When NaZnZr2F11 (C2/m) is calculated with DFT (r2SCAN), the pressure derivative of the band gap is -20.6 meV/GPa, the computed hydrostatic deformation potential of the gap (dE_g/dlnV) is 1.56 eV, the computed V(∂Eg^dir/∂V) is 1.66 eV and the bulk modulus (K) is 75.8 GPa.
When AgNiInF6 (P-31c) is calculated with r2SCAN+U, the pressure derivative of the band gap is -96.1 meV/GPa, the computed hydrostatic deformation potential of the gap (dE_g/dlnV) is 4.08 eV, the computed V(∂Eg^dir/∂V) is 4.05 eV, the relative change in magnetic moment per unit volumetric strain, (dM/M)/(dV/V) is 0.01 and the bulk modulus (K) is 42.5 GPa.
We ran DFT (r2SCAN) on Ba2PO3N (Pnma) and found that its pressure derivative of the band gap is 31.8 meV/GPa, its computed hydrostatic deformation potential of the gap (dE_g/dlnV) is -2.52 eV, its computed V(∂Eg^dir/∂V) is -2.52 eV and its bulk modulus (K) is 79.2 GPa.
When C14H14N2O (P-1) is calculated with r2SCAN+rVV10, the pressure derivative of the band gap is -162 meV/GPa, the computed hydrostatic deformation potential of the gap (dE_g/dlnV) is 1.90 eV, the computed V(∂Eg^dir/∂V) is 1.63 eV and the bulk modulus (K) is 11.7 GPa.